When ErUC₂ [R3̄m, rhombohedral] is calculated with r2SCAN (remark: 4f moments left out), the net moment is 0.0 μB/atom.
When Fd3̄m Si(110) on I4̄2d CuGaSe₂(110) is calculated with r2SCAN+rVV10, the work of separation is 1.99 J/m², the shortest distance across is 2.25 Å and the interface dipole is 0.265 eV.
We ran r2SCAN on Sr₂GdBiO₆ [P2₁/c, monoclinic] and found that its energy above hull is 0.0 meV/atom, its cohesive energy is 5.32 eV/atom, its density is 7.00 g/cm³ and its formation energy with spin-orbit coupling is -2.580 eV/atom.
We ran PBEsol on BaAg₂SiS₂Te₂ [C2, monoclinic] and found that its calculated smallest direct gap is 0.515 eV.